PBEsol predicts that V5MoC4 (P4/m) has a cell volume V of 93.84 Å³ and a number of atoms in the cell of 10. r²SCAN gives Zr6AuGa (Pm-3) a cell volume V (Z = 1) of 166.0 Å³ and a volume per atom of 20.75 Å³. r²SCAN predicts that CsCl-type AlRu has a cell volume V of 26.54 Å³, a number of atoms in the cell of 2 and a volume per atom of 13.27 Å³. PET-MAD-S 1.6+D3(BJ) (machine-learned potential) predicts that Na3TiF7 (R3m) has a cell volume V (hexagonal axes) of 409.0 Å³ and a number of formula units Z of 3. r²SCAN+D3(BJ) predicts that NbWS3Se (P1) has a cell volume V of 115.1 Å³ and a number of formula units Z of 1. r²SCAN gives Ag2HfSn (P4/mmm) a cell volume V (Z = 1) of 78.72 Å³. r²SCAN predicts that MnPd2Zn (P4/mmm) has a cell volume V of 57.28 Å³, a number of formula units Z of 1 and a volume per atom of 14.32 Å³. PBEsol gives PuCu2Si2 (I4/mmm) a cell volume V (10 atoms) of 153.3 Å³ and a volume per atom of 15.33 Å³. r²SCAN gives LiMgCu12Al2 (Imm2) a cell volume V (32 atoms) of 389.1 Å³. PET-MAD-S 1.6 (machine-learned potential) predicts that Li2MgI4 (P2/m) has a cell volume V of 212.7 Å³ and a number of formula units Z of 1. r²SCAN+rVV10 predicts that kesterite Ag2CdSnSe4 has a cell volume V of 441.1 Å³ and a number of atoms in the cell of 16. r²SCAN+U+rVV10 predicts that CrOBr2 (Immm) has a cell volume V (8 atoms) of 162.0 Å³.